Computed values

Calculations on Mn₃Fe₂NiAl₆ in Cmmm with DFT-PBEsol yield a conventional cell volume (Z = 2) of 288.1 Å³.
With PET-MAD-S 1.6 (machine-learned potential), we obtain for Mg₂Hg₂ZnSe₅ in I4̄m2 a conventional cell volume of 537.9 Å³ and a number of formula units Z of 2.
Calculations on Ba₂TiSnS₆ in Fm3̄m with MACE-MPA-0 (machine-learned potential) yield a conventional cell volume of 960.7 Å³ and a number of atoms in the cell of 40.
Calculations on HgCdAsBr in Pmma with r2SCAN+rVV10 yield a conventional cell volume of 486.9 Å³ and a number of formula units Z of 4.
Calculations on Ba₃ZrPb₂O₉ in P3̄m1 with MACE-MPA-0 (machine-learned potential) yield a conventional cell volume (15 atoms) of 241.3 Å³.
With DFT-PBE, we obtain for CdGa₄As₄Se in R3m a conventional cell volume (hexagonal axes) of 744.6 Å³, a number of atoms in the cell of 30 and a volume per atom of 24.82 Å³.
Calculations on Ta₅WCo₄ in P4/mmm with vdW-DF3-opt1 yield a conventional cell volume (10 atoms) of 143.9 Å³ and a volume per atom of 14.39 Å³.
Calculations on rhombohedral TiF3 in R-3c with optB86b-vdW yield a conventional cell volume (hexagonal axes) of 348.7 Å³ and a number of atoms in the cell of 24.